Calculated properties

r2SCAN+rVV10 with HSE06 band edges predicts that the HfSe₃/SnS₂ vdW heterojunction (remark: this method failed a lab check: barrier for holes) has a hole barrier from the lower sheet into the upper of -1.643 eV.